First-principles data

Calculations on IrAgCu₂ (space group P3m1, #156) with GGA-PBEsol yield a volume of the conventional unit cell of 54.09 Å³ and a number of atoms in the cell of 4.